SrSnTeO₆ (space group No. 163) was studied in DFT-r2SCAN, where its calculated band gap equals 3.51 eV.
Within DFT-HSE06, the neutral point defect In_P (site 1 of 2) in ordered In₀.₇₅Al₀.₂₅P₀.₇₅As₀.₂₅ (space group No. 8) (32 atoms per supercell, pure elements as reference) (remark: doubtful: it includes the strain energy of another functional's geometry) is found to have a defect formation energy of 3.29 eV.
Within DFT-r2SCAN, a random alloy of CaCu1.5Rh0.5Si2 (space group I4/mmm) is found to have a mixing energy of 25.3 meV/atom, an interaction parameter of 0.337 eV per shared site, a density of 4.97 g/cm³ and a volume above Vegard's law of 0.3 %.
Within DFT-r2SCAN, Ca₂Au₃Ga₄Bi (space group No. 115) is found to have a density of 8.84 g/cm³.
TlPaNpO₆ (space group No. 74) was studied in DFT-r2SCAN, where its electron mass (along a) equals 1.7 m_e and its electron mass (along c) equals 43 m_e.
Within DFT-r2SCAN, BaCaMg2Si2 (space group P-3m1) (remark: without LO-TO splitting) is found to have a top optical phonon of 316 cm-1.
Within DFT-r2SCAN, rhombohedral TiF₃ is found to have a spin moment of Ti of 0.71 μB.
Mg₃Pt₄In₄ (space group No. 71) was studied in DFT-r2SCAN, where its colour CIELAB (L*) equals 85, its colour CIELAB (a*) equals 3, its colour CIELAB (b*) equals 3 and its colour CIELAB (C*) equals 4.
Mg₃PtO₂(BO₃)₂ (space group No. 12) (evaluated at temperature T = 600 K) was studied in DFT-r2SCAN, where its lattice thermal conductivity (a) equals 4.9 W/(m K), its lattice thermal conductivity (b) equals 18 W/(m K) and its lattice thermal conductivity (c) equals 9.3 W/(m K).
Within EAM (force field), omega-phase Nb ([11̄00] axis strained uniaxially by +1.5%) is found to have a lowest optical phonon at the zone centre (negative if imaginary) of -175.9 cm⁻¹.
Pt₅PdSi₃ (space group No. 38) was studied in PET-OMat-S (machine-learned potential), where its lowest optical phonon at the zone centre (negative if imaginary) equals 49.40 cm⁻¹.
rock-salt TaC (space group Fm-3m) was studied in AM05, where its elastic constant C33 equals 793 GPa, its elastic constant C44 equals 184 GPa and its elastic constant C66 equals 184 GPa. In the lab, TaC (Fm-3m) shows a C44 of 190 GPa (B1, single crystal, neutron data).